DFT results

ordered Cd₀.₅Zn₀.₅Se [P-4m2, no. 115] / HSE06 with spin–orbit coupling / undoped Seebeck coefficient at 900 K: -697 uV/K
AgScTe₂ [P-3m1, no. 164] / HSE06 with spin–orbit coupling / Seebeck tensor component S_aa at 300 K without doping: 424 uV/K / Seebeck tensor component S_aa at 600 K without doping: 183 uV/K / Seebeck tensor component S_aa at 900 K without doping: 97 uV/K / thermopower S (undoped, c direction, 300 K): 209 uV/K / thermopower S (undoped, c direction, 600 K): 96 uV/K / thermopower S (undoped, c direction, 900 K): 108 uV/K
Ruddlesden-Popper Ba₂ZrS₄ / HSE06 with spin–orbit coupling / Seebeck tensor component S_aa at 900 K without doping: -688 uV/K / thermopower S (undoped, c direction, 900 K): 1033 uV/K
SrIn2N2 [P63/mmc] / HSE06 with spin–orbit coupling / undoped Seebeck coefficient at 600 K: -481 uV/K / undoped Seebeck coefficient at 900 K: -366 uV/K
CsCuZrSe₃ [Cmcm, no. 63] / r²SCAN with spin–orbit coupling (remark: The undoped crystal's own electrons and holes change the coefficient by 10 μV/K or more up to 10¹⁹ per cm³ at 600 K and up to 10¹⁹ at 900 K, and the second set's often at heavier doping and lower temperature too. Those values hang on the gap, and on giving electrons and holes the same relaxation time. r2SCAN usually makes a gap too narrow. HSE06 gives these bands a gap of 0.95 eV) / Seebeck tensor component S_aa at 900 K without doping: -75 uV/K / undoped b-axis Seebeck coefficient at 300 K: -23 uV/K
BaP₃ [P2₁/c, no. 14] / r²SCAN with spin–orbit coupling / undoped Seebeck coefficient at 900 K: -140 uV/K
Zr2TlC [P63/mmc] / HSE06 with spin–orbit coupling / Seebeck tensor component S_aa at 300 K without doping: 6 uV/K / Seebeck tensor component S_aa at 600 K without doping: 10 uV/K / Seebeck tensor component S_aa at 900 K without doping: 14 uV/K / thermopower S (undoped, c direction, 300 K): 13 uV/K / thermopower S (undoped, c direction, 600 K): 5 uV/K / thermopower S (undoped, c direction, 900 K): -5 uV/K
ScSnSe₃ [Cmc2₁, no. 36] / HSE06 with spin–orbit coupling / Seebeck tensor component S_aa at 300 K without doping: 2 uV/K / Seebeck tensor component S_aa at 600 K without doping: 4 uV/K / Seebeck tensor component S_aa at 900 K without doping: 5 uV/K / undoped b-axis Seebeck coefficient at 300 K: 3 uV/K / undoped b-axis Seebeck coefficient at 600 K: 8 uV/K / undoped b-axis Seebeck coefficient at 900 K: 15 uV/K